We ran r²SCAN on rhombohedral Ga2Al2AsSb3 (R3m) and found that its unit cell volume (hexagonal axes, 24 atoms) is 663.5 Å³ and its volume per atom is 27.65 Å³.

When KSr3Ti2Ta2O12 (P4/mmm) is calculated with r²SCAN, the unit cell volume (Z = 1) is 249.4 Å³.

We ran SCAN+rVV10 on hexagonal AuLaO2 (P63/mmc) and found that its unit cell volume is 125.1 Å³ and its number of formula units Z is 2.

When orthorhombic Rb2TlAgCl4 (Cmcm) is calculated with r²SCAN+rVV10, the unit cell volume is 1012 Å³ and the number of atoms in the cell is 32.